{"compound": "KHgRuCl6", "space_group": "P312", "method": "r2SCAN+rVV10", "electric field gradient V_zz at Cl [×10²¹ V/m²]": -14.6, "Cl NQCC (absolute value) [MHz]": 28.8, "highest Cl NQR frequency [MHz]": 16.0}
{"compound": "Tb2NiMnO6", "space_group": "P21/c", "method": "r2SCAN+U", "electric field gradient V_zz at Ni [×10²¹ V/m²]": -1.60, "EFG asymmetry parameter η at the Ni site": 0.60, "Ni NQCC (absolute value) [MHz]": 6.28, "highest Ni NQR frequency [MHz]": 3.32, "electric field gradient V_zz at Mn [×10²¹ V/m²]": 1.24, "EFG asymmetry parameter η at the Mn site": 0.51}
{"compound": "Pd3NiTi2ZrAs4", "space_group": "Pm", "method": "r²SCAN", "electric field gradient V_zz at Zr [×10²¹ V/m²]": 4.29, "EFG asymmetry parameter η at the Zr site": 0.47, "Zr NQCC (absolute value) [MHz]": 18.3, "highest Zr NQR frequency [MHz]": 5.26, "electric field gradient V_zz at Ni [×10²¹ V/m²]": 3.03, "EFG asymmetry parameter η at the Ni site": 0.16}
{"compound": "ZnAg9Mg2", "space_group": "P4/mmm", "method": "r²SCAN", "electric field gradient V_zz at Mg [×10²¹ V/m²]": 0.06, "EFG asymmetry parameter η at the Mg site": 0.00, "Mg NQCC (absolute value) [MHz]": 0.309, "highest Mg NQR frequency [MHz]": 0.093, "electric field gradient V_zz at Zn [×10²¹ V/m²]": -0.34, "EFG asymmetry parameter η at the Zn site": 0.00}
{"compound": "GaInTeO6", "space_group": "P-31c", "method": "r²SCAN", "electric field gradient V_zz at In [×10²¹ V/m²]": -1.04, "EFG asymmetry parameter η at the In site": 0.00, "In NQCC (absolute value) [MHz]": 19.3, "highest In NQR frequency [MHz]": 3.22, "electric field gradient V_zz at Ga [×10²¹ V/m²]": 2.20, "EFG asymmetry parameter η at the Ga site": 0.00}
{"compound": "Sr2C3", "space_group": "Fdd2", "method": "r²SCAN", "electric field gradient V_zz at Sr [×10²¹ V/m²]": -6.25, "EFG asymmetry parameter η at the Sr site": 0.71, "Sr NQCC (absolute value) [MHz]": 46.1, "highest Sr NQR frequency [MHz]": 7.36}
{"compound": "Ir6CoTi", "space_group": "P4/mmm", "method": "r²SCAN", "electric field gradient V_zz at Ti [×10²¹ V/m²]": -0.24, "EFG asymmetry parameter η at the Ti site": 0.00, "Ti NQCC (absolute value) [MHz]": 1.41, "highest Ti NQR frequency [MHz]": 0.302}
{"compound": "ScTl2NaCl6", "space_group": "P21/c", "method": "r2SCAN+rVV10", "electric field gradient V_zz at Na [×10²¹ V/m²]": -0.075, "EFG asymmetry parameter η at the Na site": 0.45, "Na NQCC (absolute value) [MHz]": 0.190, "highest Na NQR frequency [MHz]": 0.098, "electric field gradient V_zz at Tl [×10²¹ V/m²]": -3.55, "EFG asymmetry parameter η at the Tl site": 1}
{"compound": "Ga2Ba", "space_group": "Imma", "method": "r²SCAN", "electric field gradient V_zz at Ba [×10²¹ V/m²]": 8.41, "EFG asymmetry parameter η at the Ba site": 0.48, "Ba NQCC (absolute value) [MHz]": 48.0, "highest Ba NQR frequency [MHz]": 24.9, "electric field gradient V_zz at Ga [×10²¹ V/m²]": 1.41, "EFG asymmetry parameter η at the Ga site": 0.69}
{"compound": "ReLiCsCl6", "space_group": "P312", "method": "r2SCAN+rVV10", "electric field gradient V_zz at Cs [×10²¹ V/m²]": -8.78, "EFG asymmetry parameter η at the Cs site": 0.00, "Cs NQCC (absolute value) [MHz]": 0.728, "highest Cs NQR frequency [MHz]": 0.156, "electric field gradient V_zz at Li [×10²¹ V/m²]": 0.013, "EFG asymmetry parameter η at the Li site": 0.04}
{"compound": "Zn2YBa", "space_group": "P4/mmm", "method": "r²SCAN", "electric field gradient V_zz at Ba [×10²¹ V/m²]": -10.8, "EFG asymmetry parameter η at the Ba site": 0.00, "Ba NQCC (absolute value) [MHz]": 61.4, "highest Ba NQR frequency [MHz]": 30.7, "electric field gradient V_zz at Y [×10²¹ V/m²]": 7.51, "EFG asymmetry parameter η at the Y site": 0.00}
{"compound": "CaZnTi2O6", "space_group": "C2/c", "method": "r²SCAN", "electric field gradient V_zz at Ca [×10²¹ V/m²]": 3.58, "EFG asymmetry parameter η at the Ca site": 0.44, "Ca NQCC (absolute value) [MHz]": 3.54, "highest Ca NQR frequency [MHz]": 0.743, "electric field gradient V_zz at Zn [×10²¹ V/m²]": -6.11, "EFG asymmetry parameter η at the Zn site": 0.03}